{"formula": "C5H5BClNO2", "sg": "P2_1/c, no. 14", "xc": "r2SCAN+rVV10", "E(VB) − E(VB−1) [eV]": 0.00}
{"formula": "Hg2O8Pt3", "sg": "R-3m, no. 166", "xc": "r2SCAN", "E(VB) − E(VB−1) [eV]": 0.00}
{"formula": "Na6Sr3P4S16", "sg": "R3m", "xc": "r2SCAN", "E(VB) − E(VB−1) [eV]": 0.00}
{"formula": "BiCsMgSe3", "sg": "P2_1/m, no. 11", "xc": "r2SCAN+rVV10", "E(VB) − E(VB−1) [eV]": 0.05}
{"formula": "BeBr4GaTl", "sg": "P2_1/m, no. 11", "xc": "r2SCAN+rVV10", "E(VB) − E(VB−1) [eV]": 0.19}
{"formula": "TbTe6Tl3Y2", "sg": "C2/m, no. 12", "xc": "r2SCAN+rVV10", "E(VB) − E(VB−1) [eV]": 0.92}
{"formula": "BiInO6Sn", "sg": "P4_2nm, no. 102", "xc": "r2SCAN", "E(VB) − E(VB−1) [eV]": 0.24}
{"formula": "Ag3Cl7Zr", "sg": "Cm, no. 8", "xc": "r2SCAN+rVV10", "E(VB) − E(VB−1) [eV]": 0.37}
{"formula": "brownmillerite Sr2In2O5", "sg": "Ima2", "xc": "r2SCAN", "E(VB) − E(VB−1) [eV]": 0.68}
{"formula": "AcCaO6Re", "sg": "P312, no. 149", "xc": "r2SCAN", "E(VB) − E(VB−1) [eV]": 0.17}
{"formula": "Ca4Ti3O10", "sg": "I4/mmm", "xc": "r2SCAN", "E(VB) − E(VB−1) [eV]": 0.00}
{"formula": "AlO5TiY", "sg": "Pbam, no. 55", "xc": "r2SCAN", "E(VB) − E(VB−1) [eV]": 0.00}
{"formula": "CdF6RbRh", "sg": "Imma, no. 74", "xc": "r2SCAN", "E(VB) − E(VB−1) [eV]": 0.00}
{"formula": "C14H17N5", "sg": "P-1, no. 2", "xc": "r2SCAN+rVV10", "E(VB) − E(VB−1) [eV]": 0.02}
{"formula": "AuCoS2", "sg": "P2/c, no. 13", "xc": "r2SCAN", "E(VB) − E(VB−1) [eV]": 0.72}
{"formula": "Na2O6Si2Zn", "sg": "C2/c, no. 15", "xc": "r2SCAN", "E(VB) − E(VB−1) [eV]": 0.18}
{"formula": "SrYAl3O7", "sg": "Cmm2", "xc": "r2SCAN", "E(VB) − E(VB−1) [eV]": 0.03}
{"formula": "Mo2Se4Te2W", "sg": "P3m1, no. 156", "xc": "r2SCAN+rVV10", "E(VB) − E(VB−1) [eV]": 0.78}
{"formula": "Au3FrS2", "sg": "P-3m1, no. 164", "xc": "r2SCAN+rVV10", "E(VB) − E(VB−1) [eV]": 0.00}
{"formula": "Br2O2U", "sg": "Pnma, no. 62", "xc": "r2SCAN", "E(VB) − E(VB−1) [eV]": 0.00}
{"formula": "K2Tl3NpS6", "sg": "C2/m", "xc": "r2SCAN+rVV10", "E(VB) − E(VB−1) [eV]": 0.09}
{"formula": "Be2Te3Zn", "sg": "Cc, no. 9", "xc": "r2SCAN", "E(VB) − E(VB−1) [eV]": 0.00}
{"formula": "Hg2Na2O6Os", "sg": "C2/m, no. 12", "xc": "r2SCAN", "E(VB) − E(VB−1) [eV]": 1.35}
{"formula": "CuS2Sc", "sg": "P2/m, no. 10", "xc": "r2SCAN", "E(VB) − E(VB−1) [eV]": 0.01}